{"compound": "CsMnCl3", "space_group": "Pm-3m", "system": "+3% biaxial strain in the (001) plane", "method": "PBE0", "net magnetization [μ_B/atom]": 0.0}
{"compound": "Au3PtPd12", "space_group": "P4/mmm, no. 123", "method": "r2SCAN", "net magnetization [μ_B/atom]": 0.3}
{"compound": "Ge4As2Te7", "space_group": "R-3m, no. 166", "method": "r²SCAN+D4", "net magnetization [μ_B/atom]": 0.0}
{"compound": "MnZr2B2", "space_group": "P4/mbm, no. 127", "method": "r2SCAN", "net magnetization [μ_B/atom]": 0.0}